First-principles data

DFT (r2SCAN) gives Y3ZrFe8 (No. 160) a total spin moment per formula unit of 14.03 μB.
DFT (r2SCAN) gives Nb2VAlB8 (P6/mmm) a total spin moment per formula unit of 0.00 μB.
PBE+U predicts that Cu2FeO2F (No. 164) (remark: another spin order may be lower) has a total spin moment per formula unit of 4.95 μB.
r2SCAN+rVV10 gives Cs2BeCo2Te4 (No. 134) a total spin moment per formula unit of 0.00 μB.
DFT (r2SCAN) predicts that LiAgGeO2 (Cm) has a total spin moment per formula unit of 0.00 μB.
DFT (PBEsol) predicts that NaMgCuF6 (No. 149) (remark: other calculations of this phase find no net moment) has a total spin moment per formula unit of 2.00 μB.
BEEF-vdW predicts that hexagonal Pd2Ge has a total spin moment per formula unit of 0.00 μB.
DFT (r2SCAN) gives SnGe2Si (No. 147) a total spin moment per formula unit of 0.00 μB.
PBE+U predicts that In4Cr3FeO8 (R-3m) (remark: another spin order may be lower) has a total spin moment per formula unit of 4.0 μB.
DFT (PBEsol) predicts that Zr4MoTc7 (No. 164) has a total spin moment per formula unit of 0.00 μB.
DFT (r2SCAN) predicts that Ba2Fe3O7 (No. 82) has a total spin moment per formula unit of 0.00 μB.
r2SCAN+D4 predicts that Lu6Y4Te15 (C2/m) has a total spin moment per formula unit of 0.00 μB.
r2SCAN+rVV10 gives Li2PaSn3Se6 (C2/m) a total spin moment per formula unit of 0.00 μB.
DFT (r2SCAN) predicts that CoPt7Si2 (No. 139) (remark: another spin order may be lower) has a total spin moment per formula unit of 2.84 μB.
BLYP predicts that α-Mn2SiO4 (remark: in its own antiferromagnetic order) has a total spin moment per formula unit of 0.00 μB.
DFT (PBE) gives SrGa2As2 (No. 166) a total spin moment per formula unit of 0.00 μB.